Ba5PdAg2O (Cmc2_1); r²SCAN; volume of the conventional unit cell 1330 Å³; number of formula units Z 4
Fe6Co2NiSi3 (Imm2); HSE06; volume of the conventional unit cell (24 atoms) 268.6 Å³
ScGe (I4_1/amd); r²SCAN; cell volume V (16 atoms) 305.1 Å³
Ge (Cmcm); PBEsol; conventional cell volume 185.2 Å³; number of atoms in the cell 8; volume per atom 23.15 Å³